Simulation summary

- BaBi2CdIn (001) (#119): r2SCAN+rVV10 work function 2.03 eV
- AsBa2 (001) (#139), outermost layer a half-occupied layer of Ba, subsurface As: r2SCAN+rVV10 work function 2.61 eV
- Co3Fe (110) (#123), outermost layer Co3Fe, subsurface Co3Fe: DFT (r2SCAN) work function 4.88 eV
- AsCaPt (11-20) (#187), t_film = 8.4 Å: DFT (LDA) work function 4.14 eV
- Al3GeNi4 (11-20) (#146), outermost layer a half-occupied layer of Al, subsurface Al and NiGe: DFT (r2SCAN) work function 4.28 eV
- C3Ta5Ti (10-1) (#12), outermost layer TiTa2, subsurface Ta6C6: DFT (r2SCAN) work function 3.68 eV
- CoPd3 (100) (#123), outermost layer 2 Pd, subsurface CoPd: DFT (r2SCAN) work function 4.52 eV
- BaPtSn2Zn (001) (#129), outermost layer a half-occupied layer of Ba, subsurface Pt: DFT (r2SCAN) work function 1.93 eV
- HfCo6Ge6 (P6/mmm), (0001) surface, ending in 2 Ge over Ge: DFT (r2SCAN) work function 5.02 eV
- Nb3Sb (100) (#223), outermost layer a half-occupied layer of Nb, subsurface Nb2Sb: DFT (r2SCAN) work function 3.76 eV
- Ge4Sc5 (010) (#62): r2SCAN+rVV10 work function 4.94 eV
- CeIr2 (100) (#227), outermost layer 2 Ir, subsurface Ce: DFT (r2SCAN) work function 4.31 eV
- C2NbTi (10-11) (#166), outermost layer C, subsurface Nb: DFT (r2SCAN) work function 5.23 eV
- Ca2CuPd3 (21-31) (#166): DFT (r2SCAN) work function 3.24 eV
- N2Ti3 (011) (#71): DFT (r2SCAN) work function 3.52 eV
- MgPt4Sn3Sr2 (001) (#115), outermost layer Sn, subsurface 2 Pt: DFT (r2SCAN) work function 4.31 eV